Computed values

Zr4AuZn (space group P4/mmm, No. 123) by r²SCAN => G-modulus 45.3 GPa, elastic modulus (E) 120 GPa, Poisson's ratio σ 0.32, mass density 8.38 g/cm^3, bulk modulus (K) 113 GPa, Ranganathan–Ostoja-Starzewski anisotropy index 1.3